{"compound": "NaSi2(AsO4)3", "space_group": "R-3", "method": "r2SCAN+rVV10", "conventional cell volume (hexagonal axes) [Å³]": 1232, "number of formula units Z": 6}
{"compound": "CuAu3Ag2In4Sn2", "space_group": "C2", "method": "PET-MAD-S 1.6 (machine-learned potential)", "conventional cell volume (24 atoms) [Å³]": 534.0, "volume per atom [Å³]": 22.25}
{"compound": "BaSrSbI", "space_group": "R3m", "method": "r2SCAN meta-GGA", "conventional cell volume (hexagonal axes) [Å³]": 520.1, "number of atoms in the cell": 12}
{"compound": "orthorhombic LiBa4GaSb4", "space_group": "Pban", "method": "r2SCAN+rVV10", "conventional cell volume [Å³]": 719.8, "number of formula units Z": 2}
{"compound": "trigonal HfZr2CN2", "space_group": "P3m1", "method": "LAK", "conventional cell volume (Z = 1) [Å³]": 75.00}
{"compound": "orthorhombic SnO2", "space_group": "Imma", "method": "revPBE+D3(BJ)", "conventional cell volume [Å³]": 516.4, "number of formula units Z": 8}
{"compound": "β-Ge3N4", "method": "DFT (PBEsol)", "conventional cell volume [Å³]": 173.4, "number of atoms in the cell": 14}
{"compound": "monoclinic Bi2Sb2Se3S3", "space_group": "Cm", "method": "PET-MAD-S 1.6+D3(BJ) (machine-learned potential)", "conventional cell volume [Å³]": 527.2, "number of atoms in the cell": 20, "volume per atom [Å³]": 26.36}
{"compound": "MoRu3", "space_group": "P63/mmc", "method": "SevenNet-l3i5 (machine-learned potential)", "conventional cell volume [Å³]": 115.0, "number of atoms in the cell": 8}
{"compound": "trigonal Ta2Nb4C3", "space_group": "P-3m1", "method": "DFT (PBE)", "conventional cell volume [Å³]": 126.9, "number of formula units Z": 1}
{"compound": "SrScNi2Ga2", "space_group": "P-3m1", "method": "DFT (PBEsol)", "conventional cell volume [Å³]": 111.8, "number of atoms in the cell": 6, "volume per atom [Å³]": 18.63}
{"compound": "rhombohedral BaCu2Ga", "space_group": "R-3m", "method": "DFT-LDA", "conventional cell volume (hexagonal axes) [Å³]": 254.6, "number of formula units Z": 3}